Simulation summary

r2SCAN+rVV10 run on 1L phosphorene supported on Re(10-10) finished: work of separation without relaxation = 3.973 J/m², out-of-plane spacing between the 2D layer and the electrode = 1.634 Å, contact work function = 4.833 eV, sheet-induced vacuum level shift = -0.059 eV
r2SCAN+rVV10 run on 1L MoSi2N4 supported on Au(111) finished: work of separation without relaxation = 0.490 J/m², out-of-plane spacing between the 2D layer and the electrode = 3.176 Å, contact work function = 5.316 eV, sheet-induced vacuum level shift = -0.988 eV
r2SCAN+rVV10 run on 1L GeSe supported on Al(110) (remark: the sheet didn't stay whole) finished: work of separation without relaxation = 1.30 J/m², out-of-plane spacing between the 2D layer and the electrode = 2.51 Å, contact work function = 4.10 eV, sheet-induced vacuum level shift = 0.0814 eV
r2SCAN+rVV10 run on 1L PtSe2 supported on V(110) (remark: the sheet didn't stay whole) finished: work of separation without relaxation = 4.03 J/m², out-of-plane spacing between the 2D layer and the electrode = 1.99 Å, contact work function = 4.95 eV, sheet-induced vacuum level shift = 0.344 eV
r2SCAN+rVV10 run on 1L Bi2Se3 supported on Co(10-10) (remark: the sheet didn't stay whole) finished: work of separation without relaxation = 2.88 J/m², out-of-plane spacing between the 2D layer and the electrode = 1.99 Å, contact work function = 4.82 eV, sheet-induced vacuum level shift = 0.141 eV
r2SCAN+rVV10 run on 1L α-In2Se3 (tetrahedral In down) supported on NiSi2(111) finished: work of separation without relaxation = 0.287 J/m², out-of-plane spacing between the 2D layer and the electrode = 3.205 Å, contact work function = 4.737 eV, sheet-induced vacuum level shift = 1.150 eV
r2SCAN+rVV10 run on 1L SnSe2 supported on Pb(111) finished: work of separation without relaxation = 0.629 J/m², out-of-plane spacing between the 2D layer and the electrode = 2.893 Å, contact work function = 3.934 eV
r2SCAN+rVV10 run on 1L HfSe2 supported on Ti2CCl2 finished: work of separation without relaxation = 0.240 J/m², out-of-plane spacing between the 2D layer and the electrode = 3.386 Å, contact work function = 4.626 eV, sheet-induced vacuum level shift = 0.387 eV